First-principles data

- MgZnNiTi₃O₉ (P3, trigonal): r²SCAN+U volume 10.2 Å³ per atom
- ZrSbH (P6̄m2, hexagonal): r2SCAN states at the Fermi level per eV per atom of its element (Zr 4d) 0.009, states at the Fermi level per eV per atom of its element (Sb 5s) 0.00, states at the Fermi level per eV per atom of its element (Sb 5p) 0.00, states at the Fermi level per eV per atom of its element (H 1s) 0.00
- AlTaW4 (Cmmm): PBEsol volume 15.9 Å³ per atom
- monolayer MoS2 on TaS2: r²SCAN+rVV10 with HSE06 band edges (remark: this method failed a lab check: a barrier's change between two contacts, against spectra) electron barrier 1.716 eV, hole barrier 0.362 eV